DFT results

Within HSE06, V$_2$Pd$_3$ (space group I4/mmm) is found to have a theoretical band gap of 0.00 eV.
Cs$_3$RbCu$_2$F$_9$ (space group P$\bar{3}$m1) was studied in HSE06, where its theoretical band gap equals 0.87 eV.